Simulation summary

When Ti$_{2}$VIr (P4$_{2}$/mmc) is calculated with r2SCAN, the shear modulus G is 75.1 GPa, the E-modulus is 200 GPa, the Poisson's ratio (μ) is 0.33, the volumetric mass density is 9.48 g/cc, the bulk modulus is 198 GPa and the universal anisotropy index A^U is 0.29.
We ran DD-r²SCANH with spin-orbit coupling on Ca$_{4}$SbBr$_{5}$ (I4$_{1}$/amd) and found that its DD-r²SCANH direct–fundamental gap difference E$_{g}$,dir − E$_{g}$ is 0.00 eV.
We ran N12-SX on VSnPtS$_{6}$ (Cm) and found that its magnetic moment per atom is 0.11 μB per atom.
When Mn6ZnGe6 (P6/mmm) is calculated with r2SCAN, the reflectivity (450 nm) is 53 %, the reflectivity (550 nm) is 55 %, the reflectivity (633 nm) is 56 % and the reflectivity (650 nm) is 56 %.
We ran r2SCAN on Rh$_{6}$Zn$_{5}$Al (Cmmm) and found that its avg. Bader vol. (Rh) is 17.0 Å³, its avg. Bader vol. (Zn) is 10.4 Å³ and its avg. Bader vol. (Al) is 5.3 Å³.
We ran r2SCAN on the neutral Zr vacancy (VZr) in ZrAg$_{2}$In (Fm$\bar{3}$m) (32-atom host supercell) and found that its mean radial shift ⟨Δr⟩ of the defect's first neighbours (negative if inward) is -0.211 Å and its maximum host-atom displacement is 0.211 Å.
We ran r2SCAN on Nb$_{4}$SiBi$_{2}$ (I4/mcm) and found that its absorption cross section per unit volume of a small sphere in water from 400 to 700 nm is 11 μm²/μm³ and its absorption cross section per unit volume of a small sphere in water from 700 to 1350 nm is 4.3 μm²/μm³.
When the (100) face of Sr$_{8}$Ag (I4/mmm) (13.7 Å slab) is calculated with PBEsol, the average DOS within approximately ±0.2 eV of the Fermi level is 1.270 states/eV per atom.
We ran r²SCAN+rVV10 on Ga$_{2}$BiAs (I$\bar{4}$2d) and found that its 4s-projected electron count per Ga site in the occupied bands is 1.1, its Ga 4s-band center vs. E$_{F}$ (occupied states) is -6.88 eV, its 4p-projected electron count per Ga site in the occupied bands is 1.9, its 6s-projected electron count per Bi site in the occupied bands is 1.5, its Bi 6s-band center vs. E$_{F}$ (occupied states) is -11.08 eV and its 6p-projected electron count per Bi site in the occupied bands is 3.3.
We ran HSE06 on FrNaCuPo2 (I-4m2) and found that its lowest Γ-point phonon frequency excluding acoustic modes (imaginary reported as negative) is -27.53 cm-1.
When ordered Mg$_{0.5}$Cd$_{0.5}$Te (Pmc2$_{1}$) is calculated with r²SCAN+rVV10, the 4d-projected electron count per Cd site in the occupied bands is 10, the occupied Cd 4d band centre relative to the VBM is -8.00 eV, the 5s-projected electron count per Te site in the occupied bands is 1.9, the occupied Te 5s band centre relative to the VBM is -10.42 eV, the 5p-projected electron count per Te site in the occupied bands is 5.2 and the occupied Te 5p band centre relative to the VBM is -1.69 eV.
When Pr$_{2}$Te$_{4}$O$_{11}$ (C2/c) is calculated with r2SCAN, the average phonon frequency of the Pr atoms is 141 cm-1, the average phonon frequency of the Te atoms is 182 cm-1 and the average phonon frequency of the O atoms is 403 cm-1.